According to LDA (VWN), Ti2Mo (#12) has a calculated band gap of 0.00 eV.
At the r²SCAN level, Mg2Co5NiB2 (#127) shows a states at the Fermi level of 0.55 per eV per atom.
At the N12 level, neutral v_Hf in Hf2Fe2Zn (#127) (30-atom cell, chemical potentials of the pure elements) (remark: doubtful: it includes the strain energy of another functional's geometry) shows a formation energy of 2.90 eV.
At the r2SCAN with spin–orbit coupling level, conduction electrons in TiNb(PO4)3 (#161) (remark: The electrons are so heavy that they may hop rather than move in bands, which the calculation assumes) shows a highest power factor over relaxation time (300 K) of 6.8 ×10¹⁰ W/(m K² s), a highest power factor over relaxation time (600 K) of 7.6 ×10¹⁰ W/(m K² s) and a highest power factor over relaxation time (900 K) of 7.3 ×10¹⁰ W/(m K² s).
At the r2SCAN with HSE06 band edges level, N_O in orthorhombic perovskite SrHfO3 (#62) (8d site (0.22, 0.54, 0.72), growth conditions most favorable to the defect) (remark: further charges may be stable) shows a formation energy with Fermi level at valence band top (charge +3) of -2.70 eV, a formation energy with Fermi level at valence band top (charge +2) of -1.58 eV and a formation energy with Fermi level at valence band top (charge -1) of 4.08 eV.
At the r2SCAN+rVV10 level, ordered CuTe0.25Se0.75 (#31) shows a formation energy of -0.12 eV/atom.
According to r²SCAN, YPdTl (#189) has a calculated band gap of 0.00 eV.
According to r²SCAN, InAl3P2As2 (#35) has a volume of 22.9 Å³/atom.
At the r2SCAN with HSE06 band edges level, Al_Hf in K2HfH6 (#189) shows a zero phonon line (hole capture at charge -1) of 2.61 eV, a relaxation energy (hole capture at charge -1) of 1.12 eV, a mean phonon energy (hole capture at charge -1) of 72 meV, a lower bound on the Huang Rhys factor (hole capture at charge -1) of 15.7, a classical barrier to nonradiative capture (hole capture at charge -1) of 0.49 eV and an emission peak if radiative (hole capture at charge -1) of 1.48 eV.
At the r2SCAN, for the best-conducting or the mean polarisation level, ThSi2 (#191) (remark: above a zero of ε1 at 3.50 eV that is too damped to count) shows an energy of the lowest plasmon for the best-conducting or the mean polarisation of 15.60 eV.
At the r2SCAN+U level, CaNi(SO4)2 (#12) shows an elastic constant (C44) of 63.1 GPa, an elastic constant (C55) of 41.8 GPa, an elastic constant (C66) of 32.2 GPa, an elastic constant (C15) of -18.1 GPa, an elastic constant (C25) of -5.6 GPa and an elastic constant (C35) of -1.9 GPa.
According to r2SCAN+U, ZnSnVF6 (#163) has an electron mass (in the ab plane) of 0.68 m_e and an electron mass (along c) of 0.58 m_e.
According to the study of a defect in HSE06 (with r2SCAN's lattice and size correction), Os on Sr's site in Sr5Ga6O14 (P21/c) has a defect's donor level by HSE06, below the conduction-band bottom of 1.91 eV, a defect's acceptor level by HSE06, above the valence-band top of 4.06 eV and a defect's deepest level by HSE06, from the nearer band edge of 1.91 eV.
At the r²SCAN level, Nb15Fe16Sb16 (#111) (remark: the magnetic order is undecided) shows a magnetic moment of 0.00 μB/atom.
At the r²SCAN level, Li2As7Te12 (#12) shows a magnetic moment of 0.00 μB/atom.
At the r²SCAN level, WCo (#194) shows a permittivity at 633 nm (ε1) of 3.2 and a permittivity at 633 nm (ε2) of 30.
At the r²SCAN level, RbK2CuF8 (#10) shows a formation energy of -2.15 eV/atom.
At the HSE06 with spin–orbit coupling level, hole carriers in chlorspodiosite (Ca2(PO4)Cl) shows a Seebeck coefficient at 300 K (doping 1e+18 per cm³) of 696 μV/K, a Seebeck coefficient at 300 K (doping 1e+19 per cm³) of 497 μV/K, a Seebeck coefficient at 300 K (doping 1e+20 per cm³) of 300 μV/K and a Seebeck coefficient at 300 K (doping 1e+21 per cm³) of 110 μV/K.
According to HSE06 with spin–orbit coupling, hole carriers in ThAs2 (#62) has a Seebeck coefficient at 600 K (doping 1e+18 per cm³) of 35 μV/K, a Seebeck coefficient at 600 K (doping 1e+19 per cm³) of 38 μV/K, a Seebeck coefficient at 600 K (doping 1e+20 per cm³) of 57 μV/K and a Seebeck coefficient at 600 K (doping 1e+21 per cm³) of 45 μV/K.
At the r²SCAN level, Mg2GaSn2 (#36) shows a mean Bader basin volume (Mg) of 8.1 Å³, a mean Bader basin volume (Ga) of 26.4 Å³ and a mean Bader basin volume (Sn) of 36.0 Å³.
According to r²SCAN, the (110) surface of Ta5W3 (P4/mmm) (6.8 Å film) has a surface energy of 2.96 J/m2.
According to r²SCAN, FeCoCuGe2 (#51) has a shear modulus of 73.3 GPa, a Young's modulus of 185 GPa, a Poisson ratio of 0.26, a density of 8.17 g/cm³, a hydrostatic bulk modulus of 131 GPa and a universal anisotropy index of 0.27.
At the r²SCAN level, TiPtP (#189) shows an electrons per atom (filled shells, Ti 3d) of 3.0, a band centre from the Fermi level (filled shells, Ti 3d) of -2.35 eV, an electrons per atom (filled shells, Pt 5d) of 8.8, a band centre from the Fermi level (filled shells, Pt 5d) of -4.91 eV, an electrons per atom (filled shells, P 3p) of 3.8 and a band centre from the Fermi level (filled shells, P 3p) of -5.62 eV.
At the r²SCAN level, monoclinic BaBiO3 (#12) shows an electrons per atom (filled shells, O 2p) of 5.1 and a band centre from the valence band top (filled shells, O 2p) of -2.84 eV.
At the vdW-DF-C09 level, K2InAsI6 (#146) shows a calculated band gap of 0.64 eV.
According to r²SCAN, stannite CuZn2GaSe4 (#121) has a powder d of 27.0 pm/V, a largest d with pump and harmonic polarised alike of 37.0 pm/V and a Miller ratio of 0.090 pm/V.
According to r²SCAN, TbCoSi (#129) has a field gradient Vzz (Co) of 3.50 ×10²¹ V/m², a field gradient's asymmetry (Co) of 0.93, a quadrupole coupling size (Co) of 35.5 MHz, a highest NQR line (Co) of 6.91 MHz, a field gradient Vzz (Si) of 0.60 ×10²¹ V/m² and a field gradient's asymmetry (Si) of 0.42.
According to r2SCAN+U, Cu3MgFe2O8 (#12) has a bulk modulus of 184 GPa.
At the r2SCAN+rVV10 level, hcp Os(10-10) on cubic SnTe(100) (remark: this method failed a lab check: work of separation) shows a work of separation of 2.60 J/m².
At the r²SCAN level, Ba2Zn5Sn (#63) shows an electrons per atom (filled shells, Ba 5p) of 6.0, a band centre from the Fermi level (filled shells, Ba 5p) of -13.50 eV, an electrons per atom (filled shells, Zn 3d) of 10, a band centre from the Fermi level (filled shells, Zn 3d) of -7.30 eV, an electrons per atom (filled shells, Sn 5s) of 1.7 and a band centre from the Fermi level (filled shells, Sn 5s) of -6.92 eV.
At the r²SCAN level, TiTaCr4 (#216) (+2% biaxial (110) strain at constant perpendicular cell length) shows a lowest optical phonon at the zone centre (negative if imaginary) of 165.3 cm⁻¹.
At the PBEsol+SOC level, RuI3 (#162) shows a density of states within about 0.2 eV of the Fermi level of 1.106 states/eV per atom and a largest spin moment on one atom of 0.000 μB.